Calculated properties

With r²SCAN+rVV10, we obtain for SrAg2SiTe4 (No. 23) an energy above hull of 21 meV/atom, a cohesive energy of 3.44 eV/atom, a states at Fermi level of 0.03 per eV per atom, an unenhanced Sommerfeld coefficient of 0.48 mJ/(mol K²), a density of 5.81 g/cm³ and a formation energy with spin-orbit coupling of -0.544 eV/atom.
Calculations on BaIn2 (No. 194) with r2SCAN meta-GGA yield an energy above hull of 19 meV/atom, a cohesive energy of 2.91 eV/atom, a states at Fermi level of 0.04 per eV per atom, an unenhanced Sommerfeld coefficient of 0.27 mJ/(mol K²) and a density of 6.12 g/cm³.
Calculations on Ir2RhAl3 (No. 65) with PBEsol+DMFT yield an electronic heat capacity coefficient γ of 4.374 mJ/(mol K²).
With r²SCAN+rVV10, we obtain for Rb2MgTe2 (No. 72) an isochoric heat capacity (50 K) of 73.0 J/(mol K), an isochoric heat capacity (100 K) of 101.0 J/(mol K), an isochoric heat capacity (200 K) of 117.0 J/(mol K), an isochoric heat capacity (298 K) of 121.0 J/(mol K), an isochoric heat capacity (600 K) of 123.5 J/(mol K) and an isochoric heat capacity (1000 K) of 124.5 J/(mol K).
With r2SCAN meta-GGA, we obtain for Gd7LuO12 (No. 24) an isochoric heat capacity (50 K) of 78 J/(mol K), an isochoric heat capacity (100 K) of 192 J/(mol K), an isochoric heat capacity (200 K) of 346 J/(mol K), an isochoric heat capacity (298 K) of 414 J/(mol K), an isochoric heat capacity (600 K) of 474 J/(mol K) and an isochoric heat capacity (1000 K) of 490 J/(mol K).
Calculations on MnFeCoSi (F-43m) with r2SCAN meta-GGA yield an energy above hull of 160 meV/atom, a cohesive energy of 4.54 eV/atom, a states at Fermi level of 0.65 per eV per atom, an unenhanced Sommerfeld coefficient of 6.16 mJ/(mol K²) and a density of 7.30 g/cm³.
Calculations on Ag3Sn in which zinc replaces 5 of 18 silver atoms with r2SCAN meta-GGA (remark: it fails the test of stability) yield a volume change on forming from the elements of -3.36 %, a heat of formation of 0.0383 eV/atom and an energy above competing phases of 0.058 eV/atom.
Calculations on Nb(S2)(P2S6) (No. 64) with r²SCAN+rVV10 yield an isochoric heat capacity (50 K) of 52 J/(mol K), an isochoric heat capacity (100 K) of 117 J/(mol K), an isochoric heat capacity (200 K) of 194 J/(mol K), an isochoric heat capacity (298 K) of 228 J/(mol K), an isochoric heat capacity (600 K) of 261 J/(mol K) and an isochoric heat capacity (1000 K) of 270 J/(mol K).
Calculations on Ba2Pd4Ga3Ge (No. 115) with r2SCAN meta-GGA yield an energy above hull of 62 meV/atom, a cohesive energy of 3.98 eV/atom, a states at Fermi level of 0.53 per eV per atom, an unenhanced Sommerfeld coefficient of 12.6 mJ/(mol K²) and a density of 7.68 g/cm³.
Calculations on CuSc2O3(TeO3) (No. 14) with PET-OMat, harmonic, on a structure that the potential relaxed and DFT didn't yield a ratio of the lowest phonon gap's upper edge to its lower (1 if there is no gap) by a learned potential of 1, a zero-point energy by a learned potential of 60.0 meV per atom and a vibrational entropy at 298 K by a learned potential of 210 J/(mol K).
Calculations on Sc4SnS2 (No. 63) with r2SCAN meta-GGA yield an energy above hull of 19 meV/atom, a cohesive energy of 5.09 eV/atom, a states at Fermi level of 0.61 per eV per atom, an unenhanced Sommerfeld coefficient of 10.15 mJ/(mol K²), a density of 4.19 g/cm³ and a formation energy with spin-orbit coupling of -1.484 eV/atom.
Calculations on Mo2P3 (No. 187) with r2SCAN meta-GGA yield an energy above hull of 10 meV/atom, a cohesive energy of 4.89 eV/atom, a states at Fermi level of 0.18 per eV per atom, an unenhanced Sommerfeld coefficient of 2.15 mJ/(mol K²) and a density of 6.07 g/cm³.
With r2SCAN meta-GGA, we obtain for Pd6Zn5As (No. 71) an energy above hull of 67 meV/atom, a cohesive energy of 3.39 eV/atom, a states at Fermi level of 0.32 per eV per atom, an unenhanced Sommerfeld coefficient of 9.2 mJ/(mol K²) and a density of 10.09 g/cm³.
With r²SCAN+rVV10, we obtain for BaPdBi (No. 187) an energy above hull of 0.0 meV/atom, a cohesive energy of 3.92 eV/atom, a states at Fermi level of 0.69 per eV per atom, an unenhanced Sommerfeld coefficient of 4.86 mJ/(mol K²), a density of 8.06 g/cm³ and a formation energy with spin-orbit coupling of -0.835 eV/atom.
With r²SCAN+rVV10, we obtain for monoclinic K2TeBr6 (P21/c) an isochoric heat capacity (50 K) of 129.6 J/(mol K), an isochoric heat capacity (100 K) of 188.1 J/(mol K), an isochoric heat capacity (200 K) of 214.2 J/(mol K), an isochoric heat capacity (298 K) of 219.6 J/(mol K), an isochoric heat capacity (600 K) of 223.2 J/(mol K) and an isochoric heat capacity (1000 K) of 224.1 J/(mol K).
With r2SCAN meta-GGA, we obtain for Ba3Pt2O7 (No. 9) an energy above hull of 85 meV/atom, a cohesive energy of 4.96 eV/atom, a states at Fermi level of 0.23 per eV per atom, an unenhanced Sommerfeld coefficient of 6.5 mJ/(mol K²), a density of 7.80 g/cm³ and a formation energy with spin-orbit coupling of -1.866 eV/atom. Experimentally, Ba3Pt2O7 (hexagonal, P-62c) has a density of 7.99 g/cm³.
With r2SCAN meta-GGA, we obtain for Lu2O2(O2) (No. 12) a vibrational entropy (50 K) of 8.4 J/(mol K), a vibrational entropy (100 K) of 30.6 J/(mol K), a vibrational entropy (200 K) of 79.8 J/(mol K), a vibrational entropy (298 K) of 122.4 J/(mol K), a vibrational entropy (600 K) of 213.0 J/(mol K) and a vibrational entropy (1000 K) of 286.2 J/(mol K).
Calculations on CrNi7As2Te2 (No. 139) with r2SCAN meta-GGA yield an energy above hull of 125 meV/atom, a cohesive energy of 3.98 eV/atom, a states at Fermi level of 0.92 per eV per atom, an unenhanced Sommerfeld coefficient of 25.9 mJ/(mol K²), a density of 7.87 g/cm³ and a formation energy with spin-orbit coupling of -0.113 eV/atom.
Calculations on La11Co5In (No. 12) with r2SCAN meta-GGA yield an energy above hull of 90 meV/atom, a cohesive energy of 4.13 eV/atom, a states at Fermi level of 0.74 per eV per atom, an unenhanced Sommerfeld coefficient of 29.8 mJ/(mol K²) and a density of 6.59 g/cm³.
With PBEsol+DMFT, we obtain for a (100)-oriented CaRhCoP2 surface (No. 119) (film thickness 5.8 Å) an electronic heat capacity coefficient γ of 4.945 mJ/(mol K²).
Calculations on TbIrGe (Pnma) (element: Ge) with r²SCAN, harmonic yield a ratio of the lowest phonon gap's upper edge to its lower (1 if there is no gap) by r2SCAN of 1.2, a zero-point energy by r2SCAN of 24.7 meV per atom, a vibrational entropy at 298 K by r2SCAN of 116.7 J/(mol K), a mean frequency of Ge's vibrations by r2SCAN of 187 cm⁻¹, a mean force constant of Ge by r2SCAN of 159 N/m and a root-mean-square displacement of Ge along one axis at 0 K by r2SCAN of 0.0381 Å.
Calculations on Ni3Sn4 in which Fe and In respectively replace 3 of 9 Ni and 1 of 12 Sn atoms with r2SCAN meta-GGA yield a volume change on forming from the elements of -10.6 %, a heat of formation of -0.140 eV/atom and an energy above competing phases of 0.024 eV/atom.
With r²SCAN+rVV10, we obtain for amorphous S61Sb21Te18 (remark: a learned potential made the glass) a vibrational entropy at 300 K of 4.62 k_B per atom and a zero-point energy of 31.7 meV/atom.
Calculations on Li7RhO6 (No. 146) with r2SCAN meta-GGA yield an energy above hull of 42 meV/atom, a cohesive energy of 4.12 eV/atom, a states at Fermi level of 0.27 per eV per atom, an unenhanced Sommerfeld coefficient of 9.0 mJ/(mol K²) and a density of 3.33 g/cm³.
Calculations on LaNb(PO4)2(SO4) (Cc) with r2SCAN meta-GGA yield an isochoric heat capacity (50 K) of 60 J/(mol K), an isochoric heat capacity (100 K) of 129 J/(mol K), an isochoric heat capacity (200 K) of 219 J/(mol K), an isochoric heat capacity (298 K) of 277 J/(mol K), an isochoric heat capacity (600 K) of 366 J/(mol K) and an isochoric heat capacity (1000 K) of 400 J/(mol K).
Calculations on ordered Sc0.25In0.5Al0.25N (No. 82) with GGA-PBEsol yield a lowest optical phonon at the zone centre (negative if imaginary) of 136.9 cm⁻¹, a mean electronic relative permittivity of 6.569, a mean linear thermal expansion coefficient at 300 K of 3.369 10⁻⁶/K, a mean Grüneisen parameter at 300 K of 0.697, a heat capacity at constant pressure at 300 K of 36.86 J/(mol K) and an entropy at 298.15 K of 36.24 J/(mol K).
Calculations on AgSnSi2Te6 (No. 15) with r²SCAN+rVV10 yield an energy above hull of 103 meV/atom, a cohesive energy of 3.16 eV/atom, a states at Fermi level of 0.43 per eV per atom, an unenhanced Sommerfeld coefficient of 10.1 mJ/(mol K²), a density of 5.56 g/cm³ and a formation energy with spin-orbit coupling of -0.025 eV/atom.
With r²SCAN+rVV10, we obtain for C6H4CuN6O2 (No. 11) a vibrational entropy (50 K) of 28 J/(mol K), a vibrational entropy (100 K) of 76 J/(mol K), a vibrational entropy (200 K) of 162 J/(mol K), a vibrational entropy (298 K) of 234 J/(mol K), a vibrational entropy (600 K) of 418 J/(mol K) and a vibrational entropy (1000 K) of 604 J/(mol K).
Calculations on K3SmGa3B12S12I (No. 182) with r2SCAN meta-GGA yield an isochoric heat capacity (50 K) of 160 J/(mol K), an isochoric heat capacity (100 K) of 288 J/(mol K), an isochoric heat capacity (200 K) of 461 J/(mol K), an isochoric heat capacity (298 K) of 570 J/(mol K), an isochoric heat capacity (600 K) of 714 J/(mol K) and an isochoric heat capacity (1000 K) of 765 J/(mol K).
With r2SCAN meta-GGA, we obtain for LiUNbO6 (No. 14) a vibrational entropy (50 K) of 12.6 J/(mol K), a vibrational entropy (100 K) of 46.8 J/(mol K), a vibrational entropy (200 K) of 121.5 J/(mol K), a vibrational entropy (298 K) of 184.5 J/(mol K), a vibrational entropy (600 K) of 319.5 J/(mol K) and a vibrational entropy (1000 K) of 428.4 J/(mol K).
Calculations on cobalt (Co) (No. 166) with PBEsol+DMFT yield an electronic heat capacity coefficient γ of 13.77 mJ/(mol K²). In the lab, Co (P63/mmc) shows a Sommerfeld coefficient of 4.73 mJ/(mol K²) (low-temperature specific heat).
With r2SCAN meta-GGA, we obtain for Nb2V2GeSi (P4mm) an energy above hull of 26 meV/atom, a cohesive energy of 5.73 eV/atom, a states at Fermi level of 0.41 per eV per atom, an unenhanced Sommerfeld coefficient of 5.82 mJ/(mol K²) and a density of 7.17 g/cm³.